Calculated properties

formula & space group & case & theory & remark & result \\
\hline
Ag$_2$CdSiTe$_4$ & I$\bar{4}$2m & electrons & r2SCAN + SOC & The undoped crystal's own electrons and holes change the coefficient by 10 μV/K or more up to 10¹⁸ per cm³ at 900 K, and the second set's often at heavier doping and lower temperature too. Those values hang on the gap, and on giving electrons and holes the same relaxation time. r2SCAN usually makes a gap too narrow. HSE06 gives these bands a gap of 0.90 eV & thermopower S with 1e+18 carriers/cm³ at 600 K -320 μV/K; thermopower S with 1e+19 carriers/cm³ at 600 K -175 μV/K; thermopower S with 1e+20 carriers/cm³ at 600 K -112 μV/K \\
Rb4InAsCl12 & P4/mmm & - & r2SCAN+rVV10 & - & principal EFG component V$_{zz}$ at the Rb site -0.99 ×10²¹ V/m²; electric field gradient asymmetry η at the rubidium nucleus 0.37; absolute value of the nuclear quadrupole coupling constant of rubidium 3.20 MHz; highest NQR transition frequency for Rb 1.64 MHz; principal EFG component V$_{zz}$ at the In site 2.65 ×10²¹ V/m²; electric field gradient asymmetry η at the indium nucleus 0.00 \\
CsRbCuF4 & Cmcm & - & r2SCAN+U & - & Cs 5p orbital occupancy per atom 5.9; occupied Cs 5p band centre relative to the VBM -6.41 eV; Rb 4p orbital occupancy per atom 6.0; occupied Rb 4p band centre relative to the VBM -9.10 eV; Cu 3d orbital occupancy per atom 9.1; occupied Cu 3d band centre relative to the VBM -3.36 eV \\
D024 TiNi$_3$ & - & - & r2SCAN & - & electron-phonon coupling strength 0.08; percentage of the electron-phonon coupling constant λ from the three lowest branches 9 %; superconducting critical temperature T$_c$ 0.00 K; superconducting Tc from anisotropic theory 0.00 K; electronic specific heat coefficient γ including electron-phonon enhancement 1.8 mJ/(K² mol of formula units); DOS at E$_F$ summed over both spin channels 0.18 per eV per atom \\